Simulation summary

At the r2SCAN with HSE06 band edges level, Mg replacing La in orthorhombic perovskite GaLaO3 (under the most favorable growth conditions for the defect) shows a defect formation enthalpy with the Fermi energy at midgap of 1.25 eV. At the r2SCAN with HSE06 band edges level, Si on Ga's site in hexagonal InGaO3 (P63/mmc) (in the growth that favours it most) shows a defect formation enthalpy with the Fermi energy at midgap of -0.64 eV. At the r2SCAN with HSE06 band edges level, Ta replacing Ti in Ti4BaO9 (Pmmn) (4e site at (0.25, 0.63, 0.25), most favorable growth conditions for the defect) (remark: further charges may be stable) shows a defect formation enthalpy with the Fermi energy at midgap of -1.33 eV. According to r2SCAN with HSE06 band edges, interstitial O in Sm2O2(CN2) (P-3m1) (in the growth that favours it most) has a defect formation enthalpy with the Fermi energy at midgap of 4.07 eV. According to r2SCAN with HSE06 band edges, Cr replacing Mg in InMgYS4 (Imma) (under the most favorable growth conditions for the defect) (remark: further charges may be stable) has a defect formation enthalpy with the Fermi energy at midgap of -0.62 eV. At the r2SCAN with HSE06 band edges level, a Ga vacancy in Ir2GaBiS6 (P21/m) (under the most favorable growth conditions for the defect) (remark: further charges may be stable) shows a defect formation enthalpy with the Fermi energy at midgap of 1.21 eV. At the r2SCAN with HSE06 band edges level, an Ag vacancy in Ta4Ag2O11 (R-3c) (host decomposition products as atomic reservoirs) (remark: further charges may be stable) shows a defect formation enthalpy with the Fermi energy at midgap of -0.05 eV. According to r2SCAN with HSE06 band edges, interstitial O in Bi12TiO20 (I23) (in the growth that favours it most) (remark: further charges may be stable) has a defect formation enthalpy with the Fermi energy at midgap of 1.64 eV. At the r2SCAN+rVV10 with HSE06 band edges level, a Hg vacancy in CdHg2Se3 (Cc) (Wyckoff 4a (0.0, 0.08, 0.0), at the chemical potential limit that most favors the defect) (remark: further charges may be stable) shows a defect formation enthalpy with the Fermi energy at midgap of 1.53 eV. At the r2SCAN+rVV10 with HSE06 band edges level, a Te vacancy in HgAg2GeTe2S2 (C2) (under the most favorable growth conditions for the defect) shows a defect formation enthalpy with the Fermi energy at midgap of 1.36 eV. At the r2SCAN with HSE06 band edges level, a F vacancy in Ruddlesden-Popper Zn2K3F7 (2b site (0, 0, 0.5), under growth conditions most favorable to the defect) shows a defect formation enthalpy with the Fermi energy at midgap of 0.05 eV. According to r2SCAN with HSE06 band edges, a P antisite on the Ge site in chalcopyrite MgGeP2 (under the most favorable growth conditions for the defect) has a defect formation enthalpy with the Fermi energy at midgap of 0.95 eV. According to r2SCAN with HSE06 band edges, an O vacancy in NH4ScAs2O7 (P21/c) (defect on 4e at 0.01, 0.52, 0.27, at the chemical potentials of the phases the host would decompose to) (remark: further charges may be stable; The perfect crystal gains by a distortion that a defect or a carrier set off in another calculation, so it is probably unstable at 0 K, and these numbers are for the undistorted form) has a defect formation enthalpy with the Fermi energy at midgap of 0.56 eV. At the r2SCAN with HSE06 band edges level, N replacing O in CdAg2O4 (I41/a) (host decomposition products as atomic reservoirs) shows a defect formation enthalpy with the Fermi energy at midgap of 4.49 eV. According to r2SCAN+rVV10 with HSE06 band edges, Al replacing Mg in Mg3Sb2 (P-3m1) (Wyckoff 2d, x = 1/3, y = 2/3, z = 0.37, chemical potentials most favourable to this defect) has a defect formation enthalpy with the Fermi energy at midgap of 0.33 eV. According to r2SCAN with HSE06 band edges, Al on Si's site in AgCuHgSiS4 (I-4) (in the growth that favours it most) has a defect formation enthalpy with the Fermi energy at midgap of 0.57 eV. According to r2SCAN with HSE06 band edges, S replacing Se in Na2Se3 (Pnma) (4c site (0.25, 0.25, 0.84), most favorable growth conditions for this defect) (remark: further charges may be stable) has a defect formation enthalpy with the Fermi energy at midgap of 0.07 eV. At the r2SCAN with HSE06 band edges level, a Ca vacancy in GaCa6N5 (P63/mcm) (under the most favorable growth conditions for the defect) (remark: further charges may be stable) shows a defect formation enthalpy with the Fermi energy at midgap of 2.91 eV. According to r2SCAN+rVV10 with HSE06 band edges, Se replacing Te in InGeTe3 (R-3) (under the most favorable growth conditions for the defect) has a defect formation enthalpy with the Fermi energy at midgap of 0.06 eV. At the r2SCAN with HSE06 band edges level, a native As interstitial in chalcopyrite GaAs0.5P0.5 (under the most favorable growth conditions for the defect) shows a defect formation enthalpy with the Fermi energy at midgap of 3.93 eV. At the r2SCAN with HSE06 band edges level, a Mg vacancy in TaMgLaSrO6 (Pc) (under the most favorable growth conditions for the defect) shows a defect formation enthalpy with the Fermi energy at midgap of 1.20 eV. According to r2SCAN+rVV10 with HSE06 band edges, Br on S's site in Ge2S3 (Pnma) (site 4c at 0.18 0.25 -0.0, in the growth that favours it most) (remark: further charges may be stable) has a defect formation enthalpy with the Fermi energy at midgap of 0.41 eV. According to r2SCAN with HSE06 band edges, Zr replacing Ho in HoLi3Sb2 (P-3m1) (under the most favorable growth conditions for the defect) has a defect formation enthalpy with the Fermi energy at midgap of 0.59 eV. According to r2SCAN+rVV10 with HSE06 band edges, Sc on Mg's site in Mg2BrCl3 (R-3m) (site 9e at 0.5 0 0, in the growth that favours it most) has a defect formation enthalpy with the Fermi energy at midgap of -0.48 eV. According to r2SCAN+rVV10 with HSE06 band edges, an Ag vacancy in AlInAg2Te4 (I-4) (2c site (0, 0.5, 0.25), most favorable growth conditions for this defect) has a defect formation enthalpy with the Fermi energy at midgap of -0.06 eV. According to r2SCAN with HSE06 band edges, a N vacancy in ordered Ga0.25Al0.75N (Pmn21) (4b site (0.24, 0.66, 0.38), under growth conditions most favorable to the defect) has a defect formation enthalpy with the Fermi energy at midgap of 2.96 eV. According to r2SCAN with HSE06 band edges, In on Ga's site in InGa3O6 (Cm) (site 2a at 0.79 0 0.25, in the growth that favours it most) (remark: The perfect crystal gains by a distortion that a defect or a carrier set off in another calculation, so it is probably unstable at 0 K, and these numbers are for the undistorted form) has a defect formation enthalpy with the Fermi energy at midgap of 0.01 eV. According to r2SCAN with HSE06 band edges, Zr replacing Sc in rhombohedral ScCuO2 (under the most favorable growth conditions for the defect) (remark: further charges may be stable) has a defect formation enthalpy with the Fermi energy at midgap of 1.47 eV. According to r2SCAN with HSE06 band edges, Sm replacing Zn in tri-alpha-PbO2-type Ta2ZnO6 (under the most favorable growth conditions for the defect) (remark: further charges may be stable) has a defect formation enthalpy with the Fermi energy at midgap of -0.20 eV. At the r2SCAN with HSE06 band edges level, vanadium replacing Mg in MgSrGe (Pnma) (under the most favorable growth conditions for the defect) shows a defect formation enthalpy with the Fermi energy at midgap of 1.04 eV. According to r2SCAN with HSE06 band edges, N replacing S in marcasite FeS2 (Pnnm) (under the most favorable growth conditions for the defect) has a defect formation enthalpy with the Fermi energy at midgap of 3.10 eV. At the r2SCAN with HSE06 band edges level, an O vacancy in pseudowollastonite (CaSiO3) (C2/c) (Wyckoff position 8f (0.15, 0.15, 0.19), at the chemical potential limit most favorable to the defect) (remark: further charges may be stable) shows a defect formation enthalpy with the Fermi energy at midgap of 1.06 eV.